When hole transport in BaMg₃Sn₂ (C2/m) is calculated with r²SCAN+SOC (remark: The undoped crystal's own electrons and holes change the coefficient by 10 μV/K or more up to 10²¹ per cm³ at 300 K, up to 10²¹ at 600 K and up to 10²¹ at 900 K, and the second set's often at heavier doping and lower temperature too. Those values hang on the overlap, and on giving electrons and holes the same relaxation time. r2SCAN can close a real gap. HSE06 gives these bands no gap), the Seebeck coefficient (1e+18 cm⁻³ doping, 300 K) is 11 μV K⁻¹, the Seebeck coefficient (1e+19 cm⁻³ doping, 300 K) is 11 μV K⁻¹, the Seebeck coefficient (1e+20 cm⁻³ doping, 300 K) is 12 μV K⁻¹ and the Seebeck coefficient (1e+21 cm⁻³ doping, 300 K) is 11 μV K⁻¹. We ran HSE06+SOC on holes in gamma-BaAlF5 (P21) (remark: The holes are so heavy that they may hop rather than move in bands, which the calculation assumes) and found that its Seebeck coefficient (1e+18 cm⁻³ doping, 300 K) is 777 μV K⁻¹, its Seebeck coefficient (1e+19 cm⁻³ doping, 300 K) is 579 μV K⁻¹, its Seebeck coefficient (1e+20 cm⁻³ doping, 300 K) is 381 μV K⁻¹ and its Seebeck coefficient (1e+21 cm⁻³ doping, 300 K) is 187 μV K⁻¹. When hole transport in ZnBe₂Se₃ (Cc) is calculated with r²SCAN+SOC, the Seebeck coefficient (1e+18 cm⁻³ doping, 300 K) is 491 μV K⁻¹, the Seebeck coefficient (1e+19 cm⁻³ doping, 300 K) is 299 μV K⁻¹, the Seebeck coefficient (1e+20 cm⁻³ doping, 300 K) is 134 μV K⁻¹ and the Seebeck coefficient (1e+21 cm⁻³ doping, 300 K) is 46 μV K⁻¹. We ran r²SCAN+SOC on electron carriers in SrInAlTe₄ (P4/nbm) (remark: The undoped crystal's own electrons and holes change the coefficient by 10 μV/K or more up to 10¹⁸ per cm³ at 900 K, and the second set's often at heavier doping and lower temperature too. Those values hang on the gap, and on giving electrons and holes the same relaxation time. r2SCAN usually makes a gap too narrow. HSE06 gives these bands a gap of 1.27 eV) and found that its Seebeck coefficient (1e+18 cm⁻³ doping, 300 K) is -324 μV K⁻¹, its Seebeck coefficient (1e+19 cm⁻³ doping, 300 K) is -146 μV K⁻¹ and its Seebeck coefficient (1e+20 cm⁻³ doping, 300 K) is -52 μV K⁻¹.